* MnPd4In5 in P4/mmm: DFT (PBEsol) V/N 17 A^3/atom
* Ruddlesden-Popper Sr2HfO4 in I4/mmm, holes: HSE06 + spin-orbit coupling thermoelectric power (TEP) at 900 K with doping of 1e+18 per cubic centimetre 812 μV K⁻¹, thermoelectric power (TEP) at 900 K with doping of 1e+19 per cubic centimetre 614 μV K⁻¹, thermoelectric power (TEP) at 900 K with doping of 1e+20 per cubic centimetre 416 μV K⁻¹, thermoelectric power (TEP) at 900 K with doping of 1e+21 per cubic centimetre 227 μV K⁻¹